Computed values

SrAu2ZnSi (I-4m2) was studied in r2SCAN meta-GGA, where its field gradient Vzz (Sr) equals 2.28 ×10²¹ V/m², its field gradient's asymmetry (Sr) equals 0.00, its quadrupole coupling size (Sr) equals 16.8 MHz, its highest NQR line (Sr) equals 2.80 MHz, its field gradient Vzz (Zn) equals 2.65 ×10²¹ V/m² and its field gradient's asymmetry (Zn) equals 0.00.
Within r2SCAN meta-GGA, HfFeCoSi2 (I-4m2) is found to have a field gradient Vzz (Co) of 0.59 ×10²¹ V/m², a field gradient's asymmetry (Co) of 0.00, a quadrupole coupling size (Co) of 5.98 MHz, a highest NQR line (Co) of 1.28 MHz, a field gradient Vzz (Si) of 1.18 ×10²¹ V/m² and a field gradient's asymmetry (Si) of 0.70.
Ag2CoCl4 (I-42m) was studied in r²SCAN+U+rVV10, where its field gradient Vzz (Cl) equals -7.15 ×10²¹ V/m², its field gradient's asymmetry (Cl) equals 0.30, its quadrupole coupling size (Cl) equals 14.1 MHz and its highest NQR line (Cl) equals 7.17 MHz.
Within r2SCAN meta-GGA, Ba2AgGa3Ge4 (P-4m2) is found to have a field gradient Vzz (Ba) of -2.76 ×10²¹ V/m², a field gradient's asymmetry (Ba) of 0.46, a quadrupole coupling size (Ba) of 15.7 MHz, a highest NQR line (Ba) of 8.14 MHz, a field gradient Vzz (Ag) of -2.30 ×10²¹ V/m² and a field gradient's asymmetry (Ag) of 0.00.
CsKAs2P (Fmmm) was studied in r²SCAN+rVV10, where its field gradient Vzz (Cs) equals 7.03 ×10²¹ V/m², its field gradient's asymmetry (Cs) equals 0.56, its quadrupole coupling size (Cs) equals 0.583 MHz, its highest NQR line (Cs) equals 0.121 MHz, its field gradient Vzz (K) equals 1.17 ×10²¹ V/m² and its field gradient's asymmetry (K) equals 0.05.
Within r2SCAN meta-GGA, Y5ScAg6 (Cmmm) is found to have a field gradient Vzz (Sc) of -0.33 ×10²¹ V/m², a field gradient's asymmetry (Sc) of 0.24, a quadrupole coupling size (Sc) of 1.76 MHz and a highest NQR line (Sc) of 0.375 MHz.
Within r2SCAN meta-GGA, Ba4Mg3Ag (P4/mmm) is found to have a field gradient Vzz (Ag) of -2.74 ×10²¹ V/m² and a field gradient's asymmetry (Ag) of 0.00.
Within r2SCAN meta-GGA, MnNi2Zn2 (C2/m) is found to have a field gradient Vzz (Mn) of 3.23 ×10²¹ V/m², a field gradient's asymmetry (Mn) of 0.09, a quadrupole coupling size (Mn) of 25.7 MHz, a highest NQR line (Mn) of 7.71 MHz, a field gradient Vzz (Ni) of 0.82 ×10²¹ V/m² and a field gradient's asymmetry (Ni) of 0.62.
Within r2SCAN meta-GGA, Ba2Ag2CoO2Se2 (I4/mmm) is found to have a field gradient Vzz (Co) of -2.03 ×10²¹ V/m², a field gradient's asymmetry (Co) of 0.16, a quadrupole coupling size (Co) of 20.7 MHz, a highest NQR line (Co) of 4.41 MHz, a field gradient Vzz (O) of 7.57 ×10²¹ V/m² and a field gradient's asymmetry (O) of 0.36.
Within r2SCAN meta-GGA, MgAu8Al2 (C2/m) is found to have a field gradient Vzz (Mg) of -0.84 ×10²¹ V/m², a field gradient's asymmetry (Mg) of 0.04, a quadrupole coupling size (Mg) of 4.03 MHz, a highest NQR line (Mg) of 1.21 MHz, a field gradient Vzz (Al) of 1.56 ×10²¹ V/m² and a field gradient's asymmetry (Al) of 0.29.
LaRhPdSnSb (P4/nmm) was studied in r2SCAN meta-GGA, where its field gradient Vzz (Pd) equals 0.63 ×10²¹ V/m², its field gradient's asymmetry (Pd) equals 0.00, its quadrupole coupling size (Pd) equals 10.1 MHz, its highest NQR line (Pd) equals 3.02 MHz, its field gradient Vzz (Sn) equals -6.58 ×10²¹ V/m² and its field gradient's asymmetry (Sn) equals 0.00.
Within r2SCAN meta-GGA, GdTl (P4/mmm) is found to have a field gradient Vzz (Gd) of 1.24 ×10²¹ V/m², a field gradient's asymmetry (Gd) of 0.00, a quadrupole coupling size (Gd) of 38.0 MHz, a highest NQR line (Gd) of 19.0 MHz, a field gradient Vzz (Tl) of -38.4 ×10²¹ V/m² and a field gradient's asymmetry (Tl) of 0.00.
TaNbWMn (P4mm) was studied in r2SCAN meta-GGA, where its field gradient Vzz (Ta) equals 1.68 ×10²¹ V/m², its field gradient's asymmetry (Ta) equals 0.00, its quadrupole coupling size (Ta) equals 128 MHz, its highest NQR line (Ta) equals 27.5 MHz, its field gradient Vzz (Nb) equals 0.73 ×10²¹ V/m² and its field gradient's asymmetry (Nb) equals 0.00.
Within r²SCAN+U, Y4Ni3MnO12 (P-1) is found to have a field gradient Vzz (Mn) of 1.01 ×10²¹ V/m², a field gradient's asymmetry (Mn) of 0.60, a quadrupole coupling size (Mn) of 8.02 MHz and a highest NQR line (Mn) of 2.27 MHz.
Within r2SCAN meta-GGA, Pd5GeAs (P4/mmm) is found to have a field gradient Vzz (Ge) of -0.27 ×10²¹ V/m², a field gradient's asymmetry (Ge) of 0.00, a quadrupole coupling size (Ge) of 1.29 MHz, a highest NQR line (Ge) of 0.216 MHz, a field gradient Vzz (As) of 0.16 ×10²¹ V/m² and a field gradient's asymmetry (As) of 0.00.
Within r2SCAN meta-GGA, NaCuH3 (P-1) is found to have a field gradient Vzz (Cu) of -6.44 ×10²¹ V/m², a field gradient's asymmetry (Cu) of 0.03, a quadrupole coupling size (Cu) of 34.2 MHz and a highest NQR line (Cu) of 17.1 MHz.
Within r2SCAN meta-GGA, LaAuZn2Ga (Imm2) is found to have a field gradient Vzz (La) of 3.74 ×10²¹ V/m², a field gradient's asymmetry (La) of 0.22, a quadrupole coupling size (La) of 18.6 MHz, a highest NQR line (La) of 3.97 MHz, a field gradient Vzz (Ga) of 2.37 ×10²¹ V/m² and a field gradient's asymmetry (Ga) of 0.35.
Within r2SCAN meta-GGA, Ca3CuSi3 (C2/m) is found to have a field gradient Vzz (Cu) of 3.49 ×10²¹ V/m², a field gradient's asymmetry (Cu) of 0.08, a quadrupole coupling size (Cu) of 18.5 MHz and a highest NQR line (Cu) of 9.28 MHz.
AgNi5Te8 (F-43m) was studied in r2SCAN meta-GGA, where its field gradient Vzz (Ag) equals 0.00 ×10²¹ V/m².
Fe4OF6 (P-1) was studied in r²SCAN+U, where its field gradient Vzz (O) equals -0.52 ×10²¹ V/m², its field gradient's asymmetry (O) equals 0.16, its quadrupole coupling size (O) equals 0.319 MHz and its highest NQR line (O) equals 0.095 MHz.
RbGeIO6 (P312) was studied in r2SCAN meta-GGA, where its field gradient Vzz (Rb) equals -7.70 ×10²¹ V/m², its field gradient's asymmetry (Rb) equals 0.00, its quadrupole coupling size (Rb) equals 24.9 MHz, its highest NQR line (Rb) equals 12.4 MHz, its field gradient Vzz (Ge) equals 1.46 ×10²¹ V/m² and its field gradient's asymmetry (Ge) equals 0.00.
Within r²SCAN+rVV10, Ba4AlBi4 (P4_2/nmc) is found to have a field gradient Vzz (Ba) of -3.31 ×10²¹ V/m², a field gradient's asymmetry (Ba) of 0.82, a quadrupole coupling size (Ba) of 18.9 MHz, a highest NQR line (Ba) of 10.4 MHz, a field gradient Vzz (Al) of 0.27 ×10²¹ V/m² and a field gradient's asymmetry (Al) of 0.00.
Within r2SCAN meta-GGA, Zr2Ru5SiB2 (P4/mbm) is found to have a field gradient Vzz (Zr) of -7.03 ×10²¹ V/m², a field gradient's asymmetry (Zr) of 0.64, a quadrupole coupling size (Zr) of 29.9 MHz, a highest NQR line (Zr) of 8.40 MHz, a field gradient Vzz (Si) of 2.68 ×10²¹ V/m² and a field gradient's asymmetry (Si) of 0.00.
Within r²SCAN+U, SrLaMnO4 (Cmcm) is found to have a field gradient Vzz (Sr) of -4.79 ×10²¹ V/m², a field gradient's asymmetry (Sr) of 0.25, a quadrupole coupling size (Sr) of 35.3 MHz, a highest NQR line (Sr) of 5.86 MHz, a field gradient Vzz (La) of -13.8 ×10²¹ V/m² and a field gradient's asymmetry (La) of 0.23.
Within r²SCAN+rVV10, SbTe (Imm2) is found to have a field gradient Vzz (Sb) of -14.3 ×10²¹ V/m², a quadrupole coupling size (Sb) of 187 MHz, a highest NQR line (Sb) of 56.1 MHz, a field gradient Vzz (Te) of -51.6 ×10²¹ V/m² and a field gradient's asymmetry (Te) of 0.06.
CaFe2Sb2(PO4)6 (R-3) was studied in r²SCAN+U, where its field gradient Vzz (Sb) equals 0.78 ×10²¹ V/m², its field gradient's asymmetry (Sb) equals 0.00, its quadrupole coupling size (Sb) equals 10.2 MHz, its highest NQR line (Sb) equals 3.06 MHz, its field gradient Vzz (P) equals -3.40 ×10²¹ V/m² and its field gradient's asymmetry (P) equals 0.76.
BaCaCuO3 (C2/m) was studied in r²SCAN+U, where its field gradient Vzz (Ba) equals -12.8 ×10²¹ V/m², its field gradient's asymmetry (Ba) equals 0.11, its quadrupole coupling size (Ba) equals 73.0 MHz, its highest NQR line (Ba) equals 36.6 MHz, its field gradient Vzz (Ca) equals -0.79 ×10²¹ V/m² and its field gradient's asymmetry (Ca) equals 0.44.
Within r2SCAN meta-GGA, SrAg2BS4 (I-42m) is found to have a field gradient Vzz (Ag) of 8.53 ×10²¹ V/m², a field gradient's asymmetry (Ag) of 0.00, a field gradient Vzz (Sr) of -3.22 ×10²¹ V/m², a field gradient's asymmetry (Sr) of 0.00, a quadrupole coupling size (Sr) of 23.7 MHz and a highest NQR line (Sr) of 3.96 MHz.
Within r²SCAN+U, CuCrIrO6 (Cc) is found to have a field gradient Vzz (Cu) of -17.8 ×10²¹ V/m², a field gradient's asymmetry (Cu) of 0.27, a quadrupole coupling size (Cu) of 94.7 MHz, a highest NQR line (Cu) of 47.9 MHz, a field gradient Vzz (Cr) of -4.40 ×10²¹ V/m² and a field gradient's asymmetry (Cr) of 0.28.
KAgPd2F8 (P2/m) was studied in r2SCAN meta-GGA, where its field gradient Vzz (K) equals -1.24 ×10²¹ V/m², its field gradient's asymmetry (K) equals 0.77, its quadrupole coupling size (K) equals 1.80 MHz, its highest NQR line (K) equals 0.987 MHz, its field gradient Vzz (Ag) equals 5.47 ×10²¹ V/m² and its field gradient's asymmetry (Ag) equals 0.91.
Within r2SCAN meta-GGA, ZrRhGe (Pnma) is found to have a field gradient Vzz (Ge) of 0.99 ×10²¹ V/m², a field gradient's asymmetry (Ge) of 0.92, a quadrupole coupling size (Ge) of 4.68 MHz and a highest NQR line (Ge) of 0.724 MHz.
Ra2NiF6 (I4/mmm) was studied in r²SCAN+U, where its field gradient Vzz (Ra) equals -0.051 ×10²¹ V/m², its field gradient's asymmetry (Ra) equals 0.01, its field gradient Vzz (Ni) equals -7.06 ×10²¹ V/m², its field gradient's asymmetry (Ni) equals 0.00, its quadrupole coupling size (Ni) equals 27.7 MHz and its highest NQR line (Ni) equals 13.8 MHz.